Calculated properties

- rhombohedral NaSbTe2 (R-3m), temperature: 600, carriers: holes, doping: 19: AMSET in r²SCAN with spin-orbit coupling Seebeck coefficient with 10¹⁹ holes per cm³ at 600 K by AMSET 568 μV/K
- spinel CdAl2O4, temperature: 600, carriers: holes, doping: 19: AMSET in r²SCAN with spin-orbit coupling Seebeck coefficient with 10¹⁹ holes per cm³ at 600 K by AMSET 567 μV/K